Simulation summary

## monoclinic Sr3Mg2Ag4 in C2/m
r2SCAN results
energy above hull: 27 meV/atom
cohesive energy: 2.48 eV/atom
states at Fermi level: 0.51 per eV per atom
unenhanced Sommerfeld coefficient: 10.80 mJ/(mol K²)
density: 4.93 g/cm³

## AgIn2 with Cu substituted for 1 of the 8 Ag atoms
r2SCAN results
volume change on forming from the elements: -4.37 %
heat of formation: -0.0383 eV/atom
energy above competing phases: 0.0021 eV/atom

## Zr6Ti3VAg2 in I4mm
PBEsol+DMFT results
electronic heat capacity coefficient γ: 42.18 mJ/(mol K²)

## Ti4WIr5 in P4/mmm
r2SCAN results
energy above hull: 71 meV/atom
cohesive energy: 7.00 eV/atom
states at Fermi level: 0.80 per eV per atom
unenhanced Sommerfeld coefficient: 19.0 mJ/(mol K²)
density: 14.94 g/cm³
formation energy with spin-orbit coupling: -0.765 eV/atom

## tetragonal Ni2CuGa in P4/mmm
r2SCAN results
energy above hull: 0.0 meV/atom
cohesive energy: 4.27 eV/atom
states at Fermi level: 0.28 per eV per atom
unenhanced Sommerfeld coefficient: 2.60 mJ/(mol K²)
density: 9.20 g/cm³

## monoclinic ordered ZnSiAs0.5P1.5 in C2
r2SCAN, harmonic, at constant volume results
harmonic heat capacity at 298 K by r2SCAN: 84.8 J/(mol K)

## rhombohedral CrB2 in R-3m, double counting: fixed, bands: pbesol, kelvin: 600
PBEsol+DMFT at 600 K with a fixed double counting, paramagnetic results
paramagnet's gap by DMFT: 0.0 eV
mass enhancement by DMFT: 1.27
electronic heat capacity coefficient γ by DMFT, per formula unit: 3.7 mJ/(mol K²)
paramagnet's largest lasting local moment along one axis by DMFT: 0.18 μB
largest instantaneous local moment along one axis by DMFT: 1.88 μB
observed: CrB2 (P6/mmm): band gap 0 eV (a metal, no gap), Sommerfeld coefficient 13.59 mJ/(mol K²)

## VCr3 in Cmcm
r2SCAN results
energy above hull: 27 meV/atom
cohesive energy: 3.76 eV/atom
states at Fermi level: 0.57 per eV per atom
unenhanced Sommerfeld coefficient: 5.32 mJ/(mol K²)
density: 6.67 g/cm³